According to r²SCAN+rVV10, La₄CoBiSb [Cmcm] has an interband contribution to ε_2 at 3 eV of 13 and an interband contribution to ε_2 at 5 eV of 11.

According to DFT (r2SCAN), BaRu2C2 [Fddd] has an interband contribution to ε_2 at 3 eV of 14 and an interband contribution to ε_2 at 5 eV of 7.7.